{"formula": "CoPd2Al8", "sg": "C2/m", "xc": "DFT (r2SCAN)", "L* value": 77, "colour parameter a*": 3, "CIELAB b* (+ yellow, − blue)": -2, "C*ab": 4}
{"formula": "MgNi2Sb", "sg": "Fm-3m", "xc": "DFT (r2SCAN)", "L* value": 82, "colour parameter a*": -8, "CIELAB b* (+ yellow, − blue)": 12, "C*ab": 14}
{"formula": "TbMn2Si2", "sg": "I4/mmm", "xc": "DFT (r2SCAN)", "L* value": 75, "colour parameter a*": -1, "CIELAB b* (+ yellow, − blue)": 4, "C*ab": 4}
{"formula": "Ba4TeI4", "sg": "C2/m", "xc": "r²SCAN+rVV10", "L* value": 23, "colour parameter a*": 0.00, "CIELAB b* (+ yellow, − blue)": -15, "C*ab": 15}
{"formula": "Y2IrGa", "sg": "P2_1/m", "xc": "DFT (r2SCAN)", "L* value": 76, "colour parameter a*": 1, "CIELAB b* (+ yellow, − blue)": 5, "C*ab": 5}
{"formula": "Pd2PtGe", "sg": "Fmmm", "xc": "DFT (r2SCAN)", "L* value": 82, "colour parameter a*": -1, "CIELAB b* (+ yellow, − blue)": 4, "C*ab": 4}
{"formula": "Hf2MoNi", "sg": "P4/mmm", "xc": "DFT (r2SCAN)", "L* value": 78, "colour parameter a*": -1, "CIELAB b* (+ yellow, − blue)": 7, "C*ab": 7}
{"formula": "Ti2IrZn5", "sg": "Pbam", "xc": "DFT (r2SCAN)", "L* value": 78, "colour parameter a*": 1, "CIELAB b* (+ yellow, − blue)": 6, "C*ab": 6}
{"formula": "La4BiAs2P", "sg": "P2/m", "xc": "r²SCAN+rVV10", "L* value": 63, "colour parameter a*": 5, "CIELAB b* (+ yellow, − blue)": -6, "C*ab": 8}
{"formula": "EuMn2O3", "sg": "P-3m1", "xc": "r²SCAN+U", "L* value": 44, "colour parameter a*": -4, "CIELAB b* (+ yellow, − blue)": -4, "C*ab": 5}
{"formula": "CaRh2Sn", "sg": "P4/mmm", "xc": "DFT (r2SCAN)", "L* value": 81, "colour parameter a*": -6, "CIELAB b* (+ yellow, − blue)": 11, "C*ab": 13}
{"formula": "Ba2InGa3Ge4", "sg": "P-4m2", "xc": "DFT (r2SCAN)", "L* value": 79, "colour parameter a*": -1, "CIELAB b* (+ yellow, − blue)": -4, "C*ab": 4}